Calculated properties

Calculations on ScRu (space group R-3m) with DFT (PBE) yield a unit cell volume (hexagonal axes, Z = 3) of 99.45 Å³ and a volume per atom of 16.58 Å³. With r2SCAN+rVV10, we obtain for monoclinic Rb2CeP2S7 (space group C2) a cell volume V of 1335 Å³, a number of atoms in the cell of 48 and a volume per atom of 27.81 Å³. With OFR2, we obtain for orthorhombic Hf5Ge4 (space group Pnma) a unit-cell volume of 658.8 Å³, a number of formula units Z of 4 and a volume per atom of 18.30 Å³. Calculations on tetragonal Sc2CoPdC (space group P4/mmm) with r2SCAN meta-GGA yield a unit cell volume of 74.65 Å³, a number of formula units Z of 1 and a volume per atom of 14.93 Å³. With DFT (PBEsol), we obtain for tetragonal Ag2CoAl (space group P4/mmm) a unit cell volume (Z = 1) of 56.96 Å³. Calculations on triclinic C8H7ClO2Ru (space group P-1) with r2SCAN+D3(BJ) (remark: doubtful: the cell isn't fully relaxed) yield a volume of the unit cell (Z = 2) of 438.9 Å³ and a volume per atom of 11.55 Å³. With DFT (PBEsol), we obtain for hexagonal HfMoN2 (space group P-6m2) a unit-cell volume of 86.32 Å³ and a number of atoms in the cell of 8. Calculations on vacancy-ordered double perovskite Cs2WCl6 (space group Fm-3m) with PET-MAD-S 1.6 (machine-learned potential) yield a volume of the conventional unit cell (Z = 4) of 1073 Å³. With DFT (PBE), we obtain for hexagonal HfNb2O7 (space group P63/mmc) a unit-cell volume (Z = 2) of 456.6 Å³ and a volume per atom of 22.83 Å³. With r2SCAN meta-GGA, we obtain for hexagonal BaCdSn (space group P-62m) a unit cell volume (Z = 3) of 292.9 Å³. Calculations on monoclinic VHgBr4 (space group C2/m) with r2SCAN+D3(BJ) (remark: not the ground state) yield a unit-cell volume (Z = 2) of 332.8 Å³ and a volume per atom of 27.74 Å³. Calculations on hexagonal W2Zr3N5 (space group P-6m2) with PET-OMat-S (machine-learned potential) yield a volume of the conventional unit cell (10 atoms) of 114.5 Å³. With DFT-LDA, we obtain for half-Heusler TiCoSb a conventional cell volume of 191.9 Å³ and a number of formula units Z of 4. With DFT (PBEsol), we obtain for monoclinic Cr2VAs2I2 (space group C2/m) a conventional cell volume (Z = 2) of 313.4 Å³ and a volume per atom of 22.39 Å³. Calculations on hexagonal Zr2BS (space group P63/mmc) with r2SCAN meta-GGA yield a unit cell volume (8 atoms) of 132.4 Å³. Calculations on tetragonal FeCoCu2Be3 (space group I4mm) with r2SCAN meta-GGA yield a cell volume (Z = 2) of 132.7 Å³.